Simulation summary

NbBO4 (space group I41/amd), at 600 K
functional: r2SCAN
frequency below which phonons contribute 50% of κL: 117 1/cm
frequency below which phonons contribute 90% of κL: 310 1/cm

brown phase BaNd₂CuO₅, at 300 K
functional: r2SCAN
frequency below which phonons contribute 50% of κL: 62 1/cm
frequency below which phonons contribute 90% of κL: 246 1/cm

ordered Mg₀.₂₅Zn₀.₇₅Se (space group P4̄3m, no. 215), at 300 K
functional: r2SCAN
frequency below which phonons contribute 50% of κL: 46 1/cm
frequency below which phonons contribute 90% of κL: 95 1/cm

defect chalcopyrite CdGa₂Te₄, at 600 K
functional: r2SCAN+rVV10
frequency below which phonons contribute 50% of κL: 27 1/cm
frequency below which phonons contribute 90% of κL: 57 1/cm

matlockite-type SrBrF, at 300 K
functional: r2SCAN
frequency below which phonons contribute 50% of κL: 69 1/cm
frequency below which phonons contribute 90% of κL: 145 1/cm

MnPtGeO₆ (space group P3̄1c, no. 163), at 300 K
functional: r2SCAN+U
frequency below which phonons contribute 50% of κL: 91 1/cm
frequency below which phonons contribute 90% of κL: 233 1/cm

BaSrCa₂Sb₂O (space group I4mm, no. 107), at 300 K
functional: r2SCAN+rVV10
frequency below which phonons contribute 50% of κL: 48 1/cm
frequency below which phonons contribute 90% of κL: 155 1/cm

TaCr₂ (space group Fd3̄m, no. 227), at 300 K
functional: r2SCAN
frequency below which phonons contribute 50% of κL: 67 1/cm
frequency below which phonons contribute 90% of κL: 268 1/cm

BiRhTiO6 (space group P312), at 600 K
functional: r2SCAN
frequency below which phonons contribute 50% of κL: 61 1/cm
frequency below which phonons contribute 90% of κL: 165 1/cm

CuIn₅S₈ (space group C2, no. 5), at 600 K
functional: r2SCAN
frequency below which phonons contribute 50% of κL: 32 1/cm
frequency below which phonons contribute 90% of κL: 61 1/cm

In₄GeSb₂Te (space group I4̄2m, no. 121), at 300 K
functional: r2SCAN+rVV10
frequency below which phonons contribute 50% of κL: 28 1/cm
frequency below which phonons contribute 90% of κL: 67 1/cm

CuMnAsS₄ (space group Imma, no. 74), at 300 K
functional: r2SCAN
frequency below which phonons contribute 50% of κL: 44 1/cm
frequency below which phonons contribute 90% of κL: 138 1/cm

Sr₅SnSe₆ (space group C2/m, no. 12), at 300 K
functional: r2SCAN+rVV10
frequency below which phonons contribute 50% of κL: 47 1/cm
frequency below which phonons contribute 90% of κL: 130 1/cm

SrCaMgAs2 (space group Cmc21), at 300 K
functional: r2SCAN+rVV10
frequency below which phonons contribute 50% of κL: 49 1/cm
frequency below which phonons contribute 90% of κL: 124 1/cm

Ta₂Pd₃S₈ (space group Pbam, no. 55), at 300 K
functional: r2SCAN
frequency below which phonons contribute 50% of κL: 48 1/cm
frequency below which phonons contribute 90% of κL: 121 1/cm

alpha-AlF₃, at 600 K
functional: r2SCAN
frequency below which phonons contribute 50% of κL: 176 1/cm
frequency below which phonons contribute 90% of κL: 453 1/cm